Crystal; Space group; Theory; Remark; Result
monoclinic La2MgGeO6; Cc; r²SCAN; -; volume of the unit cell (Z = 8) 945.6 Å³
rhombohedral KTiSe2; R3m; MACE-MPA-0 (machine-learned potential); -; unit cell volume (hexagonal axes, Z = 3) 293.2 Å³
tetragonal Ti5Mo4Ni; P4/mmm; r²SCAN+rVV10; -; "unit cell volume 151.3 Å³; number of atoms in the cell 10"
SbCH2Cl3; P21/m; r²SCAN+D4; -; "conventional cell volume 285.6 Å³; number of atoms in the cell 14"
orthorhombic Ca2IrC2; Pnma; r²SCAN; -; conventional cell volume (20 atoms) 340.0 Å³
Ag3Sb; Pmmn; HSE06; -; "cell volume V 157.2 Å³; number of formula units Z 2"
monoclinic PbSn; Cm; PBEsol; -; "unit cell volume (Z = 8) 609.1 Å³; volume per atom 38.07 Å³"
monoclinic dysprosium orthotantalate; P2/c; CHGNet 0.3.0 (machine-learned potential); not the ground state; volume of the unit cell (12 atoms) 151.2 Å³
La2ScRh4P3; P-4m2; r²SCAN; -; "cell volume V 176.8 Å³; number of atoms in the cell 10"
monoclinic NiWSe4; P2/c; r²SCAN; -; "conventional cell volume 230.8 Å³; number of formula units Z 2"
tetragonal Ti2VGe2; P4/mbm; r²SCAN; -; "volume of the conventional unit cell 154.1 Å³; number of formula units Z 2"
rhombohedral Na2TaNbO6; R3; PBEsol; -; "volume of the unit cell (hexagonal axes) 356.8 Å³; number of formula units Z 3; volume per atom 11.89 Å³"